Computed values

crystal & space group & case & functional & remark & result \\
\hline
langasite-type La$_3$Ga$_5$SnO$_{14}$ & - & substitutional Mg on the Ga site ($\mathrm{Mg_{Ga}}$), site 3f at 0.76 0 0.5, in the growth that favours it most & r2SCAN with HSE06 band edges & By its imaginary polar vibration the perfect crystal would distort at 0 K, and these numbers are for the undistorted form & formation energy (charge +1, Fermi level at VBM) 1.61 eV; formation energy (charge 0, Fermi level at VBM) 2.41 eV; formation energy (charge -1, Fermi level at VBM) 3.52 eV \\
KPb2Cl5 & P21/c & - & vdW-DF3-opt2 & it relaxed far from the starting structure & a 8.804 Å; b lattice parameter 7.876 Å; lattice parameter c 12.441 Å; angle between the a and c axes 90.03 ° \\
CaY$_3$Pd$_4$ & P4/mmm & - & r2SCAN & - & imaginary part of the dielectric constant due to interband transitions at 0.5 eV 19; imaginary part of the dielectric constant due to interband transitions at 0.75 eV 6.9; imaginary part of the dielectric constant due to interband transitions at 1 eV 10; imaginary part of the dielectric constant due to interband transitions at 1.25 eV 16; imaginary part of the dielectric constant due to interband transitions at 1.5 eV 15; imaginary part of the dielectric constant due to interband transitions at 2 eV 7.5 \\
lead disulfide & Pnnm & - & PET-OMat-S (machine-learned potential) & - & ΔH$_f$ -0.3 eV/atom \\
LaCoIr & Imma & - & LDA & - & volume per atom 17 Å3/atom \\
CoFeAm$_2$O$_6$ & P2$_1$/c & - & r2SCAN+U & - & Co 3d orbital occupancy per atom 7.1; occupied Co 3d band center relative to the valence band maximum -3.97 eV; Fe 3d orbital occupancy per atom 5.7; occupied Fe 3d band center relative to the valence band maximum -7.04 eV; Am 6d orbital occupancy per atom 1.2; occupied Am 6d band center relative to the valence band maximum -4.93 eV \\
Rh$_2$CoGa & Fm$\bar{3}$m & - & r2SCAN + spin-orbit coupling & - & total spin magnetisation (μ₀M_spin) 0.66 T \\
La$_2$Se$_2$S & Cmc2$_1$ & - & r2SCAN+rVV10 and r2SCAN & signs depend on the cell's orientation & piezoelectric stress coefficient e$_{15}$ -0.10 C/m2; piezoelectric stress coefficient e$_{24}$ -0.05 C/m2; piezoelectric stress coefficient e$_{31}$ -0.37 C/m2; piezoelectric stress coefficient e$_{32}$ -0.02 C/m2; piezoelectric stress coefficient e$_{33}$ 0.37 C/m2 \\
Cu$_2$MgSiSeS$_3$ & Cm & vacant S site ($\mathrm{Va_{S}}$), site 2a at 0.89 0 0.73 & r2SCAN with HSE06 band edges & further charges may be stable & no-phonon line energy for electron trapping by the defect in charge state +2 1.65 eV; Franck–Condon shift for electron capture at charge +2 0.32 eV; ⟨ħω⟩ (e⁻ capture, initial q = +2) 34 meV; lower-bound estimate of the Huang–Rhys parameter S for electron trapping in charge state +2 9.2; classical electron capture barrier for charge state +2 1.41 eV; free-to-bound emission peak (radiative electron capture, initial q = +2) 1.33 eV \\
TaW$_2$Mo & Immm & - & PET-OMAD-S (machine-learned potential) & - & volume per atom 16 Å3/atom \\
MnAsO4 & P21/c & - & HSE06 & - & high-frequency dielectric constant ε$_∞$ 3.82; refractive index n 1.95; birefringence 0.115; R (below E$_g$) 0.104; α$_e$ 8.35 Å³ per formula unit \\
ScMgAu$_2$ & Fm$\bar{3}$m & - & r2SCAN & - & volume per atom 18 Å3/atom \\